Compound & Symmetry & Method & Result \\
\hline
ZnSiAsP & Cc & r2SCAN & vibrational entropy (50 K) 8.8 J/(mol K); vibrational entropy (100 K) 30.4 J/(mol K); vibrational entropy (200 K) 72.0 J/(mol K); vibrational entropy (298 K) 104.4 J/(mol K); vibrational entropy (600 K) 168.8 J/(mol K); vibrational entropy (1000 K) 218.8 J/(mol K) \\
MgFeF6 & P-1 & r2SCAN+U & vibrational entropy (50 K) 11.2 J/(mol K); vibrational entropy (100 K) 44.8 J/(mol K); vibrational entropy (200 K) 117.6 J/(mol K); vibrational entropy (298 K) 177.6 J/(mol K); vibrational entropy (600 K) 302.4 J/(mol K); vibrational entropy (1000 K) 400.8 J/(mol K) \\
TaFeB & P-62m & r2SCAN & vibrational entropy (50 K) 2.7 J/(mol K); vibrational entropy (100 K) 14.1 J/(mol K); vibrational entropy (200 K) 40.2 J/(mol K); vibrational entropy (298 K) 62.1 J/(mol K); vibrational entropy (600 K) 108.6 J/(mol K); vibrational entropy (1000 K) 145.2 J/(mol K) \\
Cd4Te3Se & Pmm2 & r2SCAN+rVV10 & vibrational entropy (50 K) 84.0 J/(mol K); vibrational entropy (100 K) 176.0 J/(mol K); vibrational entropy (200 K) 298.4 J/(mol K); vibrational entropy (298 K) 375.2 J/(mol K); vibrational entropy (600 K) 512.0 J/(mol K); vibrational entropy (1000 K) 613.6 J/(mol K) \\
VRhAs & Pnma & r2SCAN & vibrational entropy (50 K) 5.1 J/(mol K); vibrational entropy (100 K) 23.7 J/(mol K); vibrational entropy (200 K) 61.2 J/(mol K); vibrational entropy (298 K) 87.9 J/(mol K); vibrational entropy (600 K) 138.0 J/(mol K); vibrational entropy (1000 K) 175.8 J/(mol K) \\
FrCaBO3 & P213 & r2SCAN & vibrational entropy (50 K) 26.4 J/(mol K); vibrational entropy (100 K) 60.0 J/(mol K); vibrational entropy (200 K) 113.4 J/(mol K); vibrational entropy (298 K) 153.0 J/(mol K); vibrational entropy (600 K) 237.0 J/(mol K); vibrational entropy (1000 K) 307.8 J/(mol K) \\
AuInS2 & R-3m & r2SCAN & vibrational entropy (50 K) 27.2 J/(mol K); vibrational entropy (100 K) 59.6 J/(mol K); vibrational entropy (200 K) 109.6 J/(mol K); vibrational entropy (298 K) 144.4 J/(mol K); vibrational entropy (600 K) 210.8 J/(mol K); vibrational entropy (1000 K) 261.2 J/(mol K) \\
PbFeP2O7 & P2_1/c & r2SCAN+U & vibrational entropy (50 K) 24 J/(mol K); vibrational entropy (100 K) 69 J/(mol K); vibrational entropy (200 K) 151 J/(mol K); vibrational entropy (298 K) 218 J/(mol K); vibrational entropy (600 K) 367 J/(mol K); vibrational entropy (1000 K) 496 J/(mol K) \\
CaCu2Ge2 & I4/mmm & r2SCAN & vibrational entropy (50 K) 17.5 J/(mol K); vibrational entropy (100 K) 59.0 J/(mol K); vibrational entropy (200 K) 127.5 J/(mol K); vibrational entropy (298 K) 173.5 J/(mol K); vibrational entropy (600 K) 258.5 J/(mol K); vibrational entropy (1000 K) 321.5 J/(mol K) \\
SrAg2SnF8 & P2/m & r2SCAN & vibrational entropy (50 K) 53 J/(mol K); vibrational entropy (100 K) 136 J/(mol K); vibrational entropy (200 K) 272 J/(mol K); vibrational entropy (298 K) 372 J/(mol K); vibrational entropy (600 K) 568 J/(mol K); vibrational entropy (1000 K) 718 J/(mol K) \\
PtCrSnO6 & P4_2nm & r2SCAN & vibrational entropy (50 K) 6.3 J/(mol K); vibrational entropy (100 K) 28.8 J/(mol K); vibrational entropy (200 K) 89.1 J/(mol K); vibrational entropy (298 K) 146.7 J/(mol K); vibrational entropy (600 K) 276.3 J/(mol K); vibrational entropy (1000 K) 385.2 J/(mol K) \\
MnPtSbO6 & C2/c & r2SCAN+U & vibrational entropy (50 K) 8.1 J/(mol K); vibrational entropy (100 K) 33.3 J/(mol K); vibrational entropy (200 K) 94.5 J/(mol K); vibrational entropy (298 K) 152.1 J/(mol K); vibrational entropy (600 K) 283.5 J/(mol K); vibrational entropy (1000 K) 392.4 J/(mol K) \\
La3Ni4Ge4 & Immm & r2SCAN & vibrational entropy (50 K) 53 J/(mol K); vibrational entropy (100 K) 158 J/(mol K); vibrational entropy (200 K) 317 J/(mol K); vibrational entropy (298 K) 419 J/(mol K); vibrational entropy (600 K) 607 J/(mol K); vibrational entropy (1000 K) 746 J/(mol K) \\
Sr3N2 & R-3 & r2SCAN & vibrational entropy (50 K) 16.0 J/(mol K); vibrational entropy (100 K) 51.5 J/(mol K); vibrational entropy (200 K) 112.5 J/(mol K); vibrational entropy (298 K) 156.0 J/(mol K); vibrational entropy (600 K) 238.5 J/(mol K); vibrational entropy (1000 K) 301.5 J/(mol K) \\
SrLaO2(O2) & Cm & r2SCAN & vibrational entropy (100 K) 49.8 J/(mol K); vibrational entropy (200 K) 114.6 J/(mol K); vibrational entropy (298 K) 162.6 J/(mol K); vibrational entropy (600 K) 257.4 J/(mol K); vibrational entropy (1000 K) 331.2 J/(mol K) \\
Ba2RuH6 & Fm-3m & r2SCAN & vibrational entropy (50 K) 21.6 J/(mol K); vibrational entropy (100 K) 57.6 J/(mol K); vibrational entropy (200 K) 108.0 J/(mol K); vibrational entropy (298 K) 148.5 J/(mol K); vibrational entropy (600 K) 247.5 J/(mol K); vibrational entropy (1000 K) 342.0 J/(mol K) \\
VAu4 & I4/m & r2SCAN & vibrational entropy (50 K) 38.0 J/(mol K); vibrational entropy (100 K) 96.0 J/(mol K); vibrational entropy (200 K) 172.5 J/(mol K); vibrational entropy (298 K) 220.5 J/(mol K); vibrational entropy (600 K) 306.5 J/(mol K); vibrational entropy (1000 K) 369.5 J/(mol K) \\
Cu2HgSnSe4 & Pmn2_1 & r2SCAN+rVV10 & vibrational entropy (50 K) 62.4 J/(mol K); vibrational entropy (100 K) 142.4 J/(mol K); vibrational entropy (200 K) 258.4 J/(mol K); vibrational entropy (298 K) 333.6 J/(mol K); vibrational entropy (600 K) 469.6 J/(mol K); vibrational entropy (1000 K) 571.2 J/(mol K) \\
Ti3Pt4Bi2Sb2 & I-42m & r2SCAN & vibrational entropy (50 K) 50 J/(mol K); vibrational entropy (100 K) 145 J/(mol K); vibrational entropy (200 K) 297 J/(mol K); vibrational entropy (298 K) 398 J/(mol K); vibrational entropy (600 K) 585 J/(mol K); vibrational entropy (1000 K) 724 J/(mol K) \\
Ca(N3)2·2H2O & P21/c & r2SCAN+rVV10 & vibrational entropy (50 K) 12 J/(mol K); vibrational entropy (100 K) 48 J/(mol K); vibrational entropy (200 K) 126 J/(mol K); vibrational entropy (298 K) 190 J/(mol K); vibrational entropy (600 K) 335 J/(mol K); vibrational entropy (1000 K) 464 J/(mol K) \\
Sr2MgIrO6 & I4/m & r2SCAN & vibrational entropy (50 K) 17 J/(mol K); vibrational entropy (100 K) 60 J/(mol K); vibrational entropy (200 K) 148 J/(mol K); vibrational entropy (298 K) 220 J/(mol K); vibrational entropy (600 K) 372 J/(mol K); vibrational entropy (1000 K) 494 J/(mol K) \\
CsFe(SO4)2 & P-3 & r2SCAN+U & vibrational entropy (50 K) 30 J/(mol K); vibrational entropy (100 K) 80 J/(mol K); vibrational entropy (200 K) 170 J/(mol K); vibrational entropy (298 K) 242 J/(mol K); vibrational entropy (600 K) 403 J/(mol K); vibrational entropy (1000 K) 541 J/(mol K) \\
SmTiO3Cl & C2/m & r2SCAN & vibrational entropy (50 K) 11.4 J/(mol K); vibrational entropy (100 K) 38.4 J/(mol K); vibrational entropy (200 K) 93.0 J/(mol K); vibrational entropy (298 K) 136.8 J/(mol K); vibrational entropy (600 K) 229.2 J/(mol K); vibrational entropy (1000 K) 302.4 J/(mol K) \\
K2MnSe2 & Ibam & r2SCAN+rVV10 & vibrational entropy (50 K) 31.0 J/(mol K); vibrational entropy (100 K) 82.5 J/(mol K); vibrational entropy (200 K) 156.5 J/(mol K); vibrational entropy (298 K) 203.5 J/(mol K); vibrational entropy (600 K) 289.0 J/(mol K); vibrational entropy (1000 K) 352.5 J/(mol K) \\